Computed values

monoclinic SnGe5Se3S3 (#8) by DFT (LDA) (remark: doubtful: it includes the strain energy of another functional's geometry) → formation energy from the elements -0.37 eV per atom
Ca4Pd4Si3 (C2/c) by DFT (PBEsol) → Fermi velocity v_F (rms) 0.35 ×10⁶ m/s, logarithmic moment ω_ln of the Eliashberg function 16 meV, coupling-weighted RMS phonon energy 20 meV, EPC constant λ × second moment of the phonon energy ⟨ω²⟩ 150 meV², median phonon energy weighted by α²F(ω)/ω 14 meV, ħω_max 44 meV
orthorhombic BaLaNiS3 (#63) by r2SCAN+rVV10 → Weiss temperature -3.3 K
tetragonal CeZrS4 (#123), 1/1 superlattice by hybrid DFT (HSE06) → median optical transition energy 4.134 eV
orthorhombic NbRhGe (#62) by HSE06 + spin-orbit coupling → n_i at room temperature 4e+20 cm⁻³, n_i at 600 K 5e+20 cm⁻³, n_i at 900 K 6.8e+20 cm⁻³
tetragonal HfAu2 (#139) by DFT (PBEsol) → lattice constant a 3.518 Å, lattice constant c 8.658 Å, mass per unit volume 17.74 g/cc, mean nearest-neighbour distance 2.870 Å; vs experiment: a = 3.52 Å (MoSi2 type)
Sc4Pt2CuZn, (11-20) film, about 9 Å thick ({110} on the underlying cubic axes) by DFT (PBEsol) → electronic density of states near the Fermi level (within about 0.2 eV) 0.876 states/eV per atom
tetragonal Li6TeS2 (#139) by DFT (r2SCAN) → E_hull 38 meV/atom, atomization energy per atom 3.33 eV per atom, mass per unit volume 2.43 g/cc, heat of formation with spin-orbit effects included -1.365 eV per atom
monoclinic KUBr6 (#9) by r2SCAN+rVV10 → net magnetization 0.00 μ_B/atom
SrMg2Ag4 (I4/mmm) by DFT (r2SCAN) → V_zz at the Sr nucleus -0.05 ×10²¹ V/m², Sr quadrupolar asymmetry parameter η_Q 0.00, Sr NQCC (absolute value) 0.358 MHz, frequency of the uppermost Sr NQR line 0.060 MHz, V_zz at the Mg nucleus -0.04 ×10²¹ V/m², Mg quadrupolar asymmetry parameter η_Q 0.00
cubic CuGaGe (#216) by rSCAN → mean atomic volume 16.2 A^3/atom
tetragonal LaZnPO (#129) by DFT (r2SCAN) → maximum phonon frequency 547 cm-1, highest longitudinal-optic mode frequency at the Brillouin zone centre 547 cm-1, arithmetic mean of the phonon frequencies 221 cm-1, Θ_D from the first moment of the phonon DOS 424 K, largest gap in the vibrational density of states (VDOS) 0 cm-1, ZPE 41.1 meV/atom
orthorhombic BaSi2 (Pnma), interstitial H by r2SCAN with HSE06 band edges (remark: further charges may be stable) → (+/-) thermodynamic transition level above the valence band edge 0.81 eV, (+/-) thermodynamic transition level below the conduction band edge 0.47 eV
SnH3Cl (Cmc21) by rVV10 → mean atomic volume 17.5 A^3/atom
rhombohedral K3Na3Nb8O15(PO4)5 (#155) by DFT (r2SCAN) → V_zz at the K nucleus -1.32 ×10²¹ V/m², K quadrupolar asymmetry parameter η_Q 0.45, K NQCC (absolute value) 1.93 MHz, frequency of the uppermost K NQR line 0.995 MHz, V_zz at the Na nucleus -1.24 ×10²¹ V/m², Na quadrupolar asymmetry parameter η_Q 0.57
trigonal CaMg2Bi2 (#164), O-for-Bi substitution, Δμ at the growth limit of lowest defect ΔH_f by r2SCAN+rVV10 with HSE06 band edges → defect formation energy at the valence band maximum (q = +1) 2.11 eV, defect formation energy at the valence band maximum (q = 0) 2.64 eV, defect formation energy at the valence band maximum (q = -1) 3.47 eV